Computed values

compound & space group & functional & result \\
\hline
Ti₂N & P3̄m1 & SevenNet-0 (machine-learned potential) & conventional cell volume 37.18 Å³; number of formula units Z 1 \\
MnPbCl₆ & R3̄ & r2SCAN+U & conventional cell volume (hexagonal axes) 606.5 Å³; number of atoms in the cell 24 \\
MgBeSn2P2As2 & P1 & DFT (PBEsol) & conventional cell volume 185.9 Å³; number of atoms in the cell 8; volume per atom 23.24 Å³ \\
Ga₄NiCo₂Y & R3̄m & hybrid DFT (HSE06) & conventional cell volume (hexagonal axes, 24 atoms) 356.7 Å³ \\
YNaO2 & P63/mmc & DFT (PBEsol) & conventional cell volume (Z = 2) 133.9 Å³ \\
Ni₄ScAs₂ & P4₂/mnm & DFT (r2SCAN) & conventional cell volume 184.2 Å³; number of atoms in the cell 14 \\
TaCs₂OI₅ & I4mm & DFT (r2SCAN) & conventional cell volume (18 atoms) 784.4 Å³ \\
Ta₂C & P3̄1m & DFT (r2SCAN) & conventional cell volume (9 atoms) 124.1 Å³ \\
W₃Zr₃Sb₂ & R32 & PET-MAD-S 1.6 (machine-learned potential) & conventional cell volume (hexagonal axes, Z = 3) 453.8 Å³ \\
defect stannite In₂ZnSe₄ & I4̄2m & MACE-MPA-0 (machine-learned potential) & conventional cell volume (Z = 2) 403.8 Å³ \\
rock-salt AgCl & Fm-3m & DFT-LDA & conventional cell volume (8 atoms) 156.3 Å³ \\
TiO₂ & P6₃/mmc & DFT-LDA & conventional cell volume (12 atoms) 283.1 Å³; volume per atom 23.59 Å³ \\
GaIn₂BP₄ & I4̄2m & DFT (PBEsol) & conventional cell volume 319.0 Å³; number of formula units Z 2 \\
FeCdKCl₅ & C2/c & r2SCAN+U+rVV10 & conventional cell volume 856.0 Å³; number of formula units Z 4 \\
Ta2Cu3Ga & P63/mmc & DFT (PBE) & conventional cell volume 170.6 Å³; number of formula units Z 2 \\
Mg6Pd2Cu & P-3m1 & PET-MAD-S 1.6 (machine-learned potential) & conventional cell volume 156.7 Å³; number of atoms in the cell 9 \\
beta-AuTi₃ & Pm3̄n & r2SCAN+SOC & conventional cell volume (8 atoms) 130.8 Å³; volume per atom 16.36 Å³ \\
Sn₁₅TiZn₈O₄₀ & Cm & HSEsol & conventional cell volume 1618 Å³; number of formula units Z 2 \\
RhPbKO₄ & Imma & DFT (r2SCAN) & conventional cell volume (28 atoms) 420.6 Å³; volume per atom 15.02 Å³ \\
K2PdH5 & P4/mmm & r2SCAN+rVV10 & conventional cell volume 122.8 Å³; number of atoms in the cell 8 \\
NiWO4 & P2/c & DFT (PBEsol) & conventional cell volume (12 atoms) 125.1 Å³; volume per atom 10.43 Å³ \\
In₂Sc₂S & R3̄m & PET-MAD-S 1.6 (machine-learned potential) & conventional cell volume (hexagonal axes) 334.9 Å³; number of formula units Z 3 \\
AlGa₂As₃ & Cc & MACE-MPA-0 (machine-learned potential) & conventional cell volume 567.6 Å³; number of atoms in the cell 24 \\
Ga₂In₄As₃Sb₃ & P3m1 & DFT (PBEsol) & conventional cell volume 354.0 Å³; number of atoms in the cell 12 \\
BaBiSbB2O7 & R3 & hybrid DFT (HSE06) & conventional cell volume (hexagonal axes, 36 atoms) 510.4 Å³ \\
BaSrCa4La2Ni2 & I4/mmm & CHGNet 0.3.0 (machine-learned potential) & conventional cell volume 742.9 Å³; number of formula units Z 2; volume per atom 37.15 Å³ \\
Ga₂IBr₄Cl₃ & P2 & rev-vdW-DF2 & conventional cell volume 351.7 Å³; number of formula units Z 1 \\
In₅RhCe & P4/mmm & BEEF-vdW & conventional cell volume (Z = 1) 173.1 Å³ \\
IrAg₂F₆ & P4₂/mnm & DFT (r2SCAN) & conventional cell volume (Z = 2) 281.9 Å³ \\
FeMoSe4Cl & P4/nmm & rVV10 & conventional cell volume 392.3 Å³; number of formula units Z 2 \\
Ni2Si & Pnma & DFT (r2SCAN) & conventional cell volume (12 atoms) 127.8 Å³ \\
Rb3PuO4(OH)2·H2O & P21/c & DFT (r2SCAN) & conventional cell volume 870.0 Å³; number of atoms in the cell 60 \\